fluorite cerium dioxide, interstitial Mo (Mo_i); HSE; photoluminescence linewidth at 300 K for recombination of a valence-band hole with the defect in charge state +3: 0.48 eV
rhombohedral RaPuCl6 (R-3); r2SCAN+rVV10; electron band mass: 32.00 m_e
trigonal Ca3Mn2Cu2P4 (P-3m1); HSE; calculated energy band gap: 0.5 eV
orthorhombic cesium pentafluorotellurate(IV) (Pnma), n-type carriers; r2SCAN with spin–orbit coupling; S at carrier concentration 1e+18 cm⁻³ and T = 300 K: -507 μV K⁻¹; S at carrier concentration 1e+19 cm⁻³ and T = 300 K: -311 μV K⁻¹; S at carrier concentration 1e+20 cm⁻³ and T = 300 K: -134 μV K⁻¹